formula	symmetry	theory	result
Ba3Eu2Si2N6	C2/c	r²SCAN	net magnetization 1.08 μB per atom
TaIrGe	F4̄3m, cubic	MN12-L	electron effective mass 0.28 mₑ